Q: What does r2SCAN give for LaAuZn3 in I4mm?
A: The ρ_0λ along c is 15.27 10⁻¹⁶ Ω m².

Q: What does PBEsol give for LaAg2Al2 in I4/mmm (on the lattice of LaAg2Sn2)?
A: The ρ_0λ along c is 11.91 10⁻¹⁶ Ω m².